Computed values

SevenNet-0 (machine-learned potential) gives Cu2CdZrS2Se2 (space group Fmm2) a compression modulus of 55 GPa.